Cu2MgSnTe4 (I-42m), p-type transport | r²SCAN+SOC (remark: The undoped crystal's own electrons and holes change the coefficient by 10 μV/K or more up to 10¹⁹ per cm³ at 600 K and up to 10²⁰ at 900 K, and the second set's often at heavier doping and lower temperature too. Those values, of which some even have their sign reversed, hang on the gap, and on giving electrons and holes the same relaxation time. r2SCAN usually makes a gap too narrow. HSE06 gives these bands a gap of 0.75 eV) | peak τ-scaled power factor σS²/τ at 600 K under the constraint abs(S) ≥ 100 μV K⁻¹ 17 ×10¹⁰ W/(m K² s)
RuSi2Y2 (P4/mbm) | r²SCAN | absorptive part ε2 of the interband dielectric function averaged from 800 to 2500 nm 22